* triclinic AgCu2PuCl8 in #2: r2SCAN+U+rVV10 magnitude of the spin contribution to the copper magnetic moment in the presence of SOC 0.28 Bohr magnetons, magnitude of the spin contribution to the plutonium magnetic moment in the presence of SOC 3.70 Bohr magnetons, net spin magnetic moment including spin–orbit interaction 0.99 μB per formula unit